First-principles data

YPdP (space group F-43m) was studied in DFT-r2SCAN, where its hole mass (harmonic mean over directions) equals 0.153 m_e.
rhombohedral scandium manganese titanium oxide (Sc2MnTiO6) (space group No. 146) was studied in DFT (LDA) (remark: doubtful), where its hole mass (harmonic mean over directions) equals 3.673 m_e.
rhombohedral Ba3As2O8 (space group No. 166) (on the lattice of Ba3Nb2O8) was studied in TASK, where its hole mass (harmonic mean over directions) equals 2.877 m_e.
Within rSCAN, hexagonal Rb-Pb-Bi compound RbPbBi (space group No. 186) is found to have a hole mass (harmonic mean over directions) of 0.251 m_e.